First-principles data

When a disordered solid solution of Cu2Zn0.25Mg0.75SiS4 (Pmn2_1) is calculated with hybrid DFT (HSE06), the gaps to the conduction edge at other points (near k = (0, 0, 0.4)) is 3.23 eV and the gaps to the conduction edge at other points (near k = (0, 0, 0.22)) is 3.32 eV. When a disordered solid solution of Hf0.625Zr0.375O2 (Pbca) is calculated with hybrid DFT (HSE06), the gaps to the conduction edge at other points (near k = (0.37, 0, 0)) is 5.66 eV.